Computed values

Formula  Symmetry  System  Functional  Remark  Result
Au3VSSe3  R3m  -  LDA  -  calculated energy gap 0.58 eV
Sr6La2Al5Ta3O24  R-3m  -  r2SCAN  -  electron occupation of the 5d subshell per tantalum atom 2.4; band center ε_5d − E_VBM of occupied Ta states -4.10 eV; electron occupation of the 2p subshell per oxygen atom 5.1; band center ε_2p − E_VBM of occupied O states -2.45 eV
Lu3MgAs3Te  I-43m  -  HSE06  without spin-orbit coupling  calculated energy gap 0.13 eV
Ca2Au4SnGe3  P-4m2  -  r2SCAN  -  cell volume per atom 21.4 Å^3/atom
NaLaMgTeO6  P21/m  -  r2SCAN  -  effective mass of electrons 0.55 m_0
Sc3As2  Pnma  -  r2SCAN  -  interband imaginary permittivity ε″ at 0.5 eV 37; interband imaginary permittivity ε″ at 0.75 eV 19; interband imaginary permittivity ε″ at 1 eV 16; interband imaginary permittivity ε″ at 1.25 eV 12; interband imaginary permittivity ε″ at 1.5 eV 12; interband imaginary permittivity ε″ at 2 eV 7.5
In3GaSe2S2  R3m  under uniaxial strain of +3% in the [11-20] direction  optB88-vdW  -  cell volume per atom 28.0 Å^3/atom
ZnTiF6  Fm-3m  biaxially strained by +3% in the (001) plane, cell otherwise fixed  r2SCAN  -  min. optical phonon freq. at Γ (imag. as negative) 59.90 1/cm; ⟨ε∞⟩ 2.331; polarization-averaged long-wavelength refractive index 1.527; birefringence Δn (ne − no) -0.004
CH5PO3N2  P-1  -  r²SCAN+rVV10  -  elastic constant C24 -0.6 GPa; elastic constant C25 -6.4 GPa; elastic constant C26 -17.5 GPa; elastic constant C34 -1.0 GPa; elastic constant C35 -12.3 GPa; elastic constant C36 -0.3 GPa
Mg2MnSc2S6  C2/m  at 600 K  r2SCAN  -  phonon thermal conductivity along the a axis 1.9 W/(m·K); LTC along the b-axis 1.3 W/(m·K); LTC along the c-axis 1.6 W/(m·K)
RbLuF4  Cmcm  -  r2SCAN  -  electric field gradient (EFG) Vzz at rubidium nuclei 4.27 ×10²¹ V/m²; asymmetry parameter of the electric field gradient at Rb 0.57; magnitude of e²qQ/h at the Rb site 13.8 MHz; Rb NQR frequency ν_NQR (highest line) 7.25 MHz; electric field gradient (EFG) Vzz at lutetium nuclei -19.1 ×10²¹ V/m²; asymmetry parameter of the electric field gradient at Lu 0.09
CaScIrO6  P-31c  evaluated at temperature T = 600 K  r2SCAN  -  ω at 50% κph accumulation (100 nm grains) 59 1/cm; ω at 90% κph accumulation (100 nm grains) 196 1/cm
Mg2Ir3Zn3  Amm2  -  HSE06  -  N(E) within ~0.4 eV of EF 0.366 states/eV per atom
Cd3O2S  Cc  nitrogen on the oxygen site, Wyckoff position 4a at (0.41, 0.26, 0.64), chemical potentials most favourable to the defect  r²SCAN with HSE06 band edges  further charges may be stable  E_f(q = +1, EF = E_VBM) 3.05 eV; E_f(q = 0, EF = E_VBM) 2.94 eV; E_f(q = -1, EF = E_VBM) 4.18 eV
Np2VCl8  C2/m  -  r²SCAN+U+rVV10  -  calculated energy gap 1.76 eV
CrIr  Cmmm  -  r2SCAN  -  cell volume per atom 13.4 Å^3/atom